DFT results

crystal & symmetry & case & method & remark & result \\
\hline
BeCdSn2As4 & I-4 & Sn_Be, growth conditions giving the lowest defect formation energy & r²SCAN+rVV10 with HSE06 band edges & further charges may be stable & formation energy (charge +2, Fermi level at VBM) -0.21 eV; formation energy (charge +1, Fermi level at VBM) 0.60 eV; formation energy (charge 0, Fermi level at VBM) 1.43 eV \\
C7H7LiO4 & P21/c & S_O, defect on 4e at 0.24, 0.05, 0.25, at the chemical potentials of the phases the host would decompose to & r²SCAN+rVV10 with HSE06 band edges & further charges may be stable & formation energy (charge 0, Fermi level at VBM) 0.36 eV \\
GaAl4Sb5 & Imm2 & Mg on Ga's site, in the growth that favours it most & r²SCAN+rVV10 with HSE06 band edges & - & formation energy (charge 0, Fermi level at VBM) 0.94 eV; formation energy (charge -1, Fermi level at VBM) 0.97 eV \\
beta-tungsten silicide & - & V_W, growth conditions giving the lowest defect formation energy & r²SCAN with HSE06 band edges & - & formation energy (charge -4, Fermi level at VBM) 2.12 eV \\
Sr4Ta2O9 & P63/m & La_Sr, 2b lattice site, (x, y, z) = (0, 0, 0), growth limit where this defect forms most easily & r²SCAN with HSE06 band edges & further charges may be stable & formation energy (charge +1, Fermi level at VBM) -4.14 eV; formation energy (charge 0, Fermi level at VBM) 0.64 eV \\
ilmenite-type CuVO3 & R-3 & N_O, growth conditions giving the lowest defect formation energy & r²SCAN with HSE06 band edges & - & formation energy (charge 0, Fermi level at VBM) 3.20 eV; formation energy (charge -1, Fermi level at VBM) 3.33 eV \\
ordered AgGaSe0.5S1.5 & C2 & V_Ag, growth conditions giving the lowest defect formation energy & r²SCAN with HSE06 band edges & - & formation energy (charge 0, Fermi level at VBM) 1.02 eV; formation energy (charge -1, Fermi level at VBM) 1.10 eV \\
K2LiGaF6 & Fm-3m & K_Li, growth conditions giving the lowest defect formation energy & r²SCAN with HSE06 band edges & further charges may be stable & formation energy (charge +1, Fermi level at VBM) -0.10 eV; formation energy (charge 0, Fermi level at VBM) 2.05 eV \\
layered perovskite Ca3Ti2O7 & - & V_Ti, growth conditions giving the lowest defect formation energy & r²SCAN with HSE06 band edges & further charges may be stable & formation energy (charge +4, Fermi level at VBM) 0.45 eV; formation energy (charge +3, Fermi level at VBM) 1.71 eV; formation energy (charge +2, Fermi level at VBM) 2.80 eV; formation energy (charge +1, Fermi level at VBM) 4.09 eV; formation energy (charge 0, Fermi level at VBM) 5.50 eV; formation energy (charge -1, Fermi level at VBM) 7.16 eV \\
NaLaGa4S8 & Fddd & V_Ga, Wyckoff position 32h (0.09, 0.3, 0.25), at the chemical potential limit most favourable to the defect & r²SCAN with HSE06 band edges & further charges may be stable & formation energy (charge -3, Fermi level at VBM) 7.87 eV \\
CaYCuTeSe2 & Cmcm & H_i, growth conditions giving the lowest defect formation energy & r²SCAN+rVV10 with HSE06 band edges & further charges may be stable & formation energy (charge +1, Fermi level at VBM) 1.30 eV; formation energy (charge 0, Fermi level at VBM) 2.11 eV; formation energy (charge -1, Fermi level at VBM) 2.83 eV \\
AgZn3InS5 & P1 & Al on Zn's site, site 1a at 0.5 0.94 0.79, in the growth that favours it most & r²SCAN with HSE06 band edges & further charges may be stable & formation energy (charge +1, Fermi level at VBM) -1.17 eV; formation energy (charge -1, Fermi level at VBM) 3.94 eV \\